Simulation summary

| Crystal | Space group | Functional | Remark | Result |
|---|---|---|---|---|
| Ti2Ru3IrAl2 | I-4m2 | r2SCAN | - | unit-cell volume 221.8 Å³; number of formula units Z 2 |
| Hg3 Mg1 Te4 | P-43m, #215 | r²SCAN+rVV10 | - | cell volume V (8 atoms) 275.1 Å³ |
| luzonite-type InGa3P4 | - | MACE-MPA-0 (machine-learned potential) | - | conventional cell volume 179.0 Å³; number of formula units Z 1; volume per atom 22.38 Å³ |
| high quartz (SiO2) | - | PET-OMAD-S (machine-learned potential) | - | unit cell volume (Z = 3) 124.7 Å³ |
| B2 Be2 Ta1 V1 | P-6m2, #187 | PBEsol | - | conventional cell volume (Z = 1) 54.66 Å³ |
| L12 CuPt3 | - | LDA | - | cell volume V (4 atoms) 55.45 Å³ |
| Ni2 Rh1 Sc3 | P4/mmm, #123 | r2SCAN | - | unit cell volume 95.52 Å³; number of atoms in the cell 6 |
| N2 O1 Si1 Ti1 | Cc, #9 | PBE | - | volume of the unit cell 287.9 Å³; number of formula units Z 4; volume per atom 14.40 Å³ |
| Co2NiPtAl4 | Pmm2 | HSE06 | doubtful | unit cell volume (Z = 1) 100.1 Å³ |
| C1 Nb1 V1 | P2_1/m, #11 | LDA | - | unit cell volume (6 atoms) 72.00 Å³ |
| Li2RhGa | F-43m | PBEsol | - | volume of the conventional unit cell 207.0 Å³; number of atoms in the cell 16 |
| K1 O3 Ta1 | Pm-3m, #221 | PBEsol | - | volume of the conventional unit cell (5 atoms) 63.57 Å³ |
| Mo2SSe2Te | P3m1 | r²SCAN+D3(BJ) | - | conventional cell volume 250.8 Å³; number of formula units Z 2; volume per atom 20.90 Å³ |
| Br1 F1 Rb1 | I4/mmm, #139 | r2SCAN | - | unit cell volume 320.7 Å³; number of atoms in the cell 12; volume per atom 26.73 Å³ |
| Cs3 Rb6 Re12 Se1 Te29 Tl3 | R3, #146 | r²SCAN+rVV10 | - | cell volume (hexagonal axes, Z = 3) 5835 Å³; volume per atom 36.02 Å³ |
| As4 P1 Rh5 | P2_1/c, #14 | r²SCAN+rVV10 | - | volume of the unit cell 605.2 Å³; number of formula units Z 4 |
| Ge2 Sb1 Se5 V1 | P3m1, #156 | LDA | - | unit cell volume 194.7 Å³; number of formula units Z 1 |
| K3 O2 Rb1 | P-4m2, #115 | optPBE-vdW | - | volume of the unit cell 141.2 Å³; number of atoms in the cell 6 |
| Ag1 Al5 Cu4 | C2/m, #12 | PBE | - | volume of the conventional unit cell (Z = 2) 298.3 Å³ |
| Ca2 Hf1 O6 Sn1 | P2_1/c, #14 | SevenNet-l3i5+D3(BJ) (machine-learned potential) | - | unit cell volume (Z = 2) 253.0 Å³ |
| MnAlAs2 | I-42d | r2SCAN | - | cell volume V (16 atoms) 371.4 Å³; volume per atom 23.21 Å³ |
| CdHgZn8Se6Te4 | C2 | SevenNet-0 (machine-learned potential) | - | unit cell volume 1087 Å³; number of formula units Z 2; volume per atom 27.18 Å³ |
| Cr3 Si1 | Pm-3n, #223 | PET-OMat-S (machine-learned potential) | - | volume of the unit cell (8 atoms) 91.96 Å³ |
| Ge3 Sn1 | P-4m2, #115 | SevenNet-l3i5 (machine-learned potential) | - | unit cell volume (4 atoms) 105.3 Å³ |